Simulation summary

Formula, Space group, Case, Functional, Gd Mössbauer isomer shift with respect to a source in SmPd3 [mm/s], Quadrupolar coupling constant at the Gd nucleus [mm/s], V_zz at the Gd nucleus [×10²¹ V/m²], Asymmetry parameter of the electric field gradient at Gd
monoclinic Gd(IO3)3, No. 14, Gd-155 Moessbauer spectrometry, r2SCAN, 0.59, 5.00, 11.4, 0.59
orthorhombic GdTe3, No. 63, Gd-155 Moessbauer spectrometry, r2SCAN+rVV10, 0.65, 0.16, 0.36, 0.43
orthorhombic GdCoSi2, No. 63, Gd-155 Moessbauer spectrometry, r2SCAN, 0.53, 2.93, 6.66, 0.31